Task: estimate the HSE06+D3(BJ) result for HfS3Se5V3 (Pm) (remark: another spin order may be lower).
Answer: total spin moment 3.28 μB/formula unit

Task: estimate the r2SCAN meta-GGA result for CoHfV2 (P3m1).
Answer: total magnetic moment 0.00 μB per formula unit

Q: What does r2SCAN meta-GGA give for B5Rh14 (Cm)?
A: The magnetic moment is 3.75 μB/formula unit.

Task: estimate the r2SCAN meta-GGA result for Ba3Li4N6Si2 (C2/m).
Answer: magnetic moment 0.00 μB per formula unit

Task: estimate the r2SCAN meta-GGA result for AsCuGeHf (P4/nmm).
Answer: net magnetic moment 0.00 μB per formula unit

Task: estimate the r2SCAN meta-GGA result for CNb2S4Sr3 (P312).
Answer: total spin moment 0.00 μB/formula unit

Q: What does r2SCAN meta-GGA give for TeTi3 (I-4)?
A: The total spin moment is 0.18 μB per formula unit.

Q: What does r²SCAN+rVV10 give for AlInS2Se (P6_1)?
A: The net magnetic moment is 0.00 μB per formula unit.

Q: What does r2SCAN meta-GGA give for GeMg6Se8 (Fm-3m)?
A: The net magnetic moment per f.u. is 0.00 μB.

Task: estimate the HSE06 hybrid DFT result for LaNaO6SbSc (P2_1).
Answer: net magnetic moment 0.00 μB/formula unit

Task: estimate the r²SCAN+rVV10 result for AcLaN2 (Pna2_1).
Answer: total magnetic moment 0.00 μB per formula unit

Q: What does r2SCAN meta-GGA give for Ir3Se2Te6 (R-3)?
A: The net magnetic moment is 0.54 μB/formula unit.